Simulation summary

According to r2SCAN meta-GGA, cubic Ba2CmReO6 [No. 225] has a total magnetic moment of 5 μB per formula unit, a volume magnetization μ0M of 0.38 T and a Fermi-level spin polarization of -100 %.